Calculated properties

DFT-r2SCAN predicts that SnVRh2 (space group No. 139) has an elastic modulus c11 of 261 GPa, an elastic modulus c12 of 122 GPa, an elastic modulus c13 of 177 GPa, an elastic modulus c33 of 277 GPa, an elastic modulus c44 of 106 GPa and an elastic modulus c66 of 137 GPa.
r²SCAN+rVV10 predicts that La4As2TeSe (space group No. 10) has an elastic modulus c44 of 56.7 GPa, an elastic modulus c55 of 56.9 GPa, an elastic modulus c66 of 41.5 GPa, an elastic modulus c15 of -23.9 GPa, an elastic modulus c25 of 23.5 GPa and an elastic modulus c35 of 0.2 GPa.
DFT-r2SCAN gives In2Ca (space group No. 194) an elastic modulus c11 of 95.8 GPa, an elastic modulus c12 of 39.0 GPa, an elastic modulus c13 of 17.2 GPa, an elastic modulus c33 of 77.9 GPa and an elastic modulus c44 of 39.8 GPa.
DFT-r2SCAN predicts that DySCl (space group P21/c) has an elastic modulus c44 of 28.5 GPa, an elastic modulus c55 of 22.0 GPa, an elastic modulus c66 of 30.7 GPa, an elastic modulus c15 of 13.5 GPa, an elastic modulus c25 of -7.3 GPa and an elastic modulus c35 of -1.5 GPa.